Simulation summary

| formula | symmetry | case | theory | atomic volume [Å³/atom] |
|---|---|---|---|---|
| La3Ga2 | I4/mmm | biaxially strained by +1.5% in the (001) plane | WC | 27.6 |
| NaBC | P63/mmc | biaxially strained by -1.5% in the (0001) plane | r2SCAN+D3(BJ)-ATM | 9.1 |